{"formula": "PbMgS₂", "sg": "I-42d, No. 122", "xc": "PET-MAD-S 1.6 (machine-learned potential)", "unit cell volume [Å³]": 451.7, "number of atoms in the cell": 16, "volume per atom [Å³]": 28.23}
{"formula": "RhCoCuAl₃", "sg": "Amm2, No. 38", "xc": "DFT-PBEsol", "unit cell volume [Å³]": 149.7, "number of formula units Z": 2}
{"formula": "hcp Pt", "xc": "DFT (LDA)", "unit cell volume [Å³]": 29.65, "number of atoms in the cell": 2}
{"formula": "FeScAl(PO₄)₃", "sg": "R3c, No. 161", "xc": "r2SCAN+U", "unit cell volume (hexagonal axes) [Å³]": 1272, "number of formula units Z": 6}
{"formula": "CoNiGeSi", "sg": "Pmn2₁, No. 31", "xc": "SevenNet-0 (machine-learned potential)", "unit cell volume [Å³]": 100.8, "number of formula units Z": 2, "volume per atom [Å³]": 12.60}
{"formula": "ordered In₀.₅Ga₁.₅O₃", "sg": "P-1, No. 2", "xc": "DFT-r2SCAN", "unit-cell volume [Å³]": 227.4, "number of atoms in the cell": 20, "volume per atom [Å³]": 11.37}
{"formula": "NaMnSi2O6", "sg": "C2/c", "xc": "MACE-MPA-0 (machine-learned potential)", "unit cell volume [Å³]": 442.5, "number of formula units Z": 4}
{"formula": "HgCdTe₂", "sg": "P-4m2, No. 115", "xc": "rev-vdW-DF2", "cell volume V [Å³]": 146.1, "number of formula units Z": 1, "volume per atom [Å³]": 36.53}
{"formula": "CoGaGe2", "sg": "R-3m", "xc": "DFT-r2SCAN", "volume of the unit cell (hexagonal axes) [Å³]": 849.6, "number of formula units Z": 12}
{"formula": "InAlPSb", "sg": "R3m, No. 160", "xc": "DFT-PBEsol", "conventional cell volume (hexagonal axes) [Å³]": 650.4, "number of formula units Z": 6}
{"formula": "SrNbNO₂", "sg": "P4/mmm, No. 123", "xc": "DFT-r2SCAN", "cell volume [Å³]": 66.15, "number of atoms in the cell": 5}
{"formula": "Ta4BTe8", "sg": "Pbam", "xc": "r2SCAN+rVV10", "unit cell volume (26 atoms) [Å³]": 683.5}
{"formula": "Ag₃Pd₅Ni₂", "sg": "Pm, No. 6", "xc": "DFT-HSE06", "remark": "doubtful", "volume of the conventional unit cell (10 atoms) [Å³]": 152.3}
{"formula": "Mg2Sb2O7", "sg": "C2/m", "xc": "DFT-PBEsol", "unit cell volume (22 atoms) [Å³]": 302.7}
{"formula": "TiCrN₂", "sg": "C2/m, No. 12", "xc": "r2SCAN+rVV10", "unit cell volume [Å³]": 72.94, "number of formula units Z": 2, "volume per atom [Å³]": 9.117}
{"formula": "TiW17S36", "sg": "P-6m2", "xc": "vdW-DF3-opt2", "unit cell volume [Å³]": 963.9, "number of atoms in the cell": 54}
{"formula": "BiTaSe4", "sg": "Pnna", "xc": "DFT-PBEsol", "unit cell volume [Å³]": 616.9, "number of formula units Z": 4, "volume per atom [Å³]": 25.70}
{"formula": "TbInZrS₅", "sg": "P2₁/c, No. 14", "xc": "r2SCAN+rVV10", "unit-cell volume (Z = 4) [Å³]": 671.0}
{"formula": "Ga₂SeS₃", "sg": "P1, No. 1", "xc": "PET-OMAD-S (machine-learned potential)", "volume of the conventional unit cell [Å³]": 130.1, "number of formula units Z": 1}
{"formula": "HfRuNiSi₂", "sg": "I-4m2, No. 119", "xc": "GAM", "unit cell volume (10 atoms) [Å³]": 137.8}
{"formula": "Cs₃NaS₂", "sg": "P-4m2, No. 115", "xc": "WC", "cell volume V [Å³]": 231.3, "number of formula units Z": 1}
{"formula": "BaGe", "sg": "Cmcm, No. 63", "xc": "PET-OMat-S (machine-learned potential)", "unit cell volume [Å³]": 273.0, "number of atoms in the cell": 8}
{"formula": "Ti₃NiS₆", "sg": "R-3, No. 148", "xc": "AM05", "unit-cell volume (hexagonal axes) [Å³]": 486.7, "number of formula units Z": 3, "volume per atom [Å³]": 16.22}
{"formula": "Au₃NbSeTe₃", "sg": "R3m, No. 160", "xc": "r2SCAN0", "volume of the conventional unit cell (hexagonal axes, 24 atoms) [Å³]": 717.0, "volume per atom [Å³]": 29.88}
{"formula": "Ti₂S", "sg": "P6₃/mmc, No. 194", "xc": "DFT-r2SCAN", "unit cell volume [Å³]": 96.34, "number of formula units Z": 2}
{"formula": "PdP₃", "sg": "Im-3, No. 204", "xc": "DFT-r2SCAN", "volume of the unit cell [Å³]": 547.5, "number of atoms in the cell": 32}
{"formula": "Sn₆GeSi₅", "sg": "P3m1, No. 156", "xc": "vdW-DF3-opt2", "unit cell volume [Å³]": 330.0, "number of atoms in the cell": 12, "volume per atom [Å³]": 27.50}
{"formula": "In2Ga3N5", "sg": "Imm2", "xc": "DFT-PBEsol", "unit cell volume (20 atoms) [Å³]": 257.9, "volume per atom [Å³]": 12.89}
{"formula": "Mn2Pt5Ge", "sg": "Pbam", "xc": "r2SCAN+rVV10", "volume of the unit cell [Å³]": 237.0, "number of atoms in the cell": 16, "volume per atom [Å³]": 14.81}
{"formula": "CdMgSSe", "sg": "R3m", "xc": "r2SCAN+SOC", "unit cell volume (hexagonal axes, 24 atoms) [Å³]": 617.2, "volume per atom [Å³]": 25.71}
{"formula": "Cs₂LiCoF₆", "sg": "P-3m1, No. 164", "xc": "PBE0-1/3", "unit cell volume [Å³]": 172.5, "number of atoms in the cell": 10}
{"formula": "NaYF4", "sg": "R-3m", "xc": "DFT-PBEsol", "cell volume (hexagonal axes) [Å³]": 247.1, "number of atoms in the cell": 18, "volume per atom [Å³]": 13.73}